We ran r²SCAN+rVV10 on HfZrSnO5 (space group P21/c) and found that its cell volume is 428.8 Å³ and its number of atoms in the cell is 32.

We ran DFT (r2SCAN) on Cd4AsSe2I (space group I-4, #82) and found that its cell volume (Z = 2) is 498.8 Å³.

When U2SiGeO8 (space group I-4, #82) is calculated with DFT (PBEsol), the cell volume is 277.3 Å³ and the number of formula units Z is 2.

We ran DFT (r2SCAN) on Cu8Ge (space group I4/mmm, #139) and found that its cell volume (Z = 2) is 213.1 Å³.

We ran PET-OMat-S (machine-learned potential) on WCo (space group Pmma) and found that its cell volume is 52.61 Å³ and its number of formula units Z is 2.

When Ba2Cu2CoO2SeS (space group Cmmm, #65) is calculated with DFT (r2SCAN) (remark: doubtful: the cell isn't fully relaxed), the cell volume (36 atoms) is 641.9 Å³.

When CrTiOCl7 (space group Fmm2, #42) is calculated with DFT (PBE), the cell volume (80 atoms) is 3353 Å³.

When Cr5Si3 (space group I4/mcm) is calculated with DFT (PBEsol), the cell volume (32 atoms) is 365.8 Å³.

We ran DFT (r2SCAN) on HfTiC (space group Cmmm, #65) and found that its cell volume is 176.2 Å³, its number of atoms in the cell is 12 and its volume per atom is 14.68 Å³.

We ran DFT (r2SCAN) on LiC2HO4·H2O (space group P1) and found that its cell volume is 100.4 Å³ and its number of formula units Z is 1.

When K(ClO3)(O2) (space group Cm) is calculated with DFT (r2SCAN), the cell volume (Z = 2) is 241.2 Å³.

When Cs2CdF4 (space group I4/mmm, #139) is calculated with hybrid DFT (HSE06), the cell volume is 302.8 Å³ and the number of atoms in the cell is 14.

We ran hybrid DFT (HSE06) on NaFeSe2 (space group I-4m2, #119) (remark: not the ground state; doubtful) and found that its cell volume (Z = 2) is 186.8 Å³ and its volume per atom is 23.35 Å³.

We ran DFT (r2SCAN) on Zn2PtO4 (space group P4122) and found that its cell volume (Z = 4) is 311.6 Å³.

We ran r²SCAN+rVV10 on YSbSe4 (space group Pnma, #62) and found that its cell volume (Z = 4) is 631.9 Å³.

When WRu3 (space group P63/mmc, #194) is calculated with hybrid DFT (HSE06), the cell volume is 110.5 Å³ and the number of formula units Z is 2.

When α-NaVO3 is calculated with PET-MAD-S 1.6 (machine-learned potential), the cell volume is 552.8 Å³ and the number of atoms in the cell is 40.

We ran PET-MAD-S 1.6 (machine-learned potential) on Ga2InN3 (space group P-3m1, #164) and found that its cell volume is 62.68 Å³, its number of formula units Z is 1 and its volume per atom is 10.45 Å³.

When La9Ru2Ir4 (space group P-3c1, #165) is calculated with DFT (r2SCAN), the cell volume is 884.7 Å³ and the number of atoms in the cell is 30.

When FeCrTeO6 (space group P42nm, #102) is calculated with DFT (r2SCAN), the cell volume is 190.4 Å³ and the number of formula units Z is 2.

We ran AM05 on fcc W and found that its cell volume (4 atoms) is 63.66 Å³.

When anti-Ruddlesden–Popper Ca4As2O (space group I4/mmm) is calculated with r²SCAN+rVV10, the cell volume (Z = 2) is 312.6 Å³.

When SiGe (space group P-3m1, #164) is calculated with Tersoff (force field), the cell volume (4 atoms) is 85.08 Å³.

When InAl3As3N (space group Pm, #6) is calculated with PET-MAD-S 1.6 (machine-learned potential), the cell volume is 162.3 Å³ and the number of atoms in the cell is 8.

When FeGaGe (space group F-43m) is calculated with HSEsol (remark: doubtful: a missing or small moment may come from starting with too little spin, or none), the cell volume (Z = 4) is 169.9 Å³.

When CaMg3Nb2N6 (space group P1, #1) is calculated with optB88-vdW, the cell volume (12 atoms) is 160.6 Å³.

We ran r²SCAN+rVV10 on K2BaCrCl6 (space group P-1) and found that its cell volume (20 atoms) is 552.6 Å³ and its volume per atom is 27.63 Å³.

We ran DFT-LDA on La2Ni2GeP (space group P-6m2, #187) and found that its cell volume is 114.4 Å³, its number of formula units Z is 1 and its volume per atom is 19.06 Å³.

We ran r²SCAN+rVV10 on defect chalcopyrite ZnGa2Te4 and found that its cell volume (14 atoms) is 421.1 Å³.

We ran PBE+U on BaSrGd4O8 (space group Pmc21, #26) and found that its cell volume (28 atoms) is 450.0 Å³.

We ran PET-MAD-S 1.6 (machine-learned potential) on HfTiNbPd (space group P4mm, #99) and found that its cell volume is 70.66 Å³, its number of formula units Z is 1 and its volume per atom is 17.67 Å³.

We ran rev-vdW-DF2 on Nb2P3 (space group P-6m2, #187) and found that its cell volume is 83.76 Å³ and its number of formula units Z is 1.